Calculated properties

Formula & Symmetry & Functional & Bulk modulus [GPa] \\
\hline
BiSbSe3 & P21/m & r2SCAN+rVV10 & 24 \\
SrMnF6 & R-3m & r2SCAN+U & 68 \\